compound & symmetry & case & experimental value & functional & remark & result \\
\hline
Ba3Te2O9 & R-3c & - & - & DFT (r2SCAN) & - & per-axis rms displacement of Ba atoms from equilibrium at 298 K 0.114 angstrom; per-axis rms displacement of Te atoms from equilibrium at 298 K 0.095 angstrom; per-axis rms displacement of O atoms from equilibrium at 298 K 0.115 angstrom \\
Sr$_3$Al$_2$MoO$_9$ & P$\bar{3}$m1 & neutral vacancy on the O sublattice (next to 1 Al and 1 Mo), 45-atom host supercell & - & r2SCAN+rVV10 & - & total spin moment per cell 2 μB; highest spin moment of any atom 0.474 μB \\
SnHgAg$_2$Te$_2$Se$_2$ & P1 & - & - & HSE06+D3 & - & theoretical min. direct gap 0.62 eV; theoretical band gap in the presence of spin-orbit coupling 0.48 eV; theoretical density 6.69 g/cc; formation energy ΔE$_{cp}$ relative to the most competing phases 53 meV/atom \\
LaMg$_8$ & I4/mmm & - & - & DFT (r2SCAN) & - & ΔH$_f$ -0.03 eV/atom \\
Ca$_3$Y & P4/nmm & - & - & DFT (r2SCAN) & - & local magnetic moment on Y 0.22 μB \\
ZnVSi2O6 & C2/c & - & - & r2SCAN+U & - & ⟨V$_{Bader}$⟩(Zn) 10.6 Å^3; ⟨V$_{Bader}$⟩(V) 10.1 Å^3; ⟨V$_{Bader}$⟩(Si) 2.8 Å^3; ⟨V$_{Bader}$⟩(O) 14.3 Å^3 \\
TiW7 & Im-3m & Ti and W on each other's sites, charge: 0 & - & DFT (r2SCAN) & - & E$_f$ (close antisite pair) -0.07 eV \\
LiPbLaSe3 & P21/m & - & - & r2SCAN+rVV10 & - & conduction-band effective mass 1.30 m0 \\
WS2 & - & H migration by the interstitial mechanism, bulk 2H, charge +1 & - & CCSD(T) embedded in RPA+ & The program warned of gap_may_close; The region's orbitals weren't clearly set apart from the rest in both structures, so the two regions may not be alike; The program warned of embedding_orbital_count_uncertain and gap_may_close; this method missed its lab check & energy barrier for diffusion within the (0 0 1) plane 0.33 eV \\
MoGeBi & Cccm & - & - & r2SCAN+rVV10 & - & theoretical density 9.61 g/cc; formation energy ΔE$_{cp}$ relative to the most competing phases 76 meV/atom; cohesive energy of the solid 4.24 eV/atom; density of states at the Fermi level 0.24 per eV per atom \\
antifluorite Rb2Te & Fm-3m & (111) surface & Rb2Te (phase not stated): surface ionisation energy = 3.7 eV (photoemission threshold), surface electron affinity = 0.5 eV & r2SCAN+rVV10 & - & surface ionisation potential from a semi-local functional 3.47 eV; surface semilocal EA 1.26 eV \\
MgNiPd4Ga2 & P4/mmm & - & - & DFT (r2SCAN) & - & Ni quadrupolar coupling magnitude 14.4 MHz; highest nuclear quadrupole resonance frequency of nickel 7.18 MHz; V$_{zz}$ at the Pd nucleus -5.57 ×10²¹ V/m²; asymmetry parameter of the electric field gradient at Pd 0.75; Pd quadrupolar coupling magnitude 88.9 MHz; highest nuclear quadrupole resonance frequency of palladium 24.5 MHz \\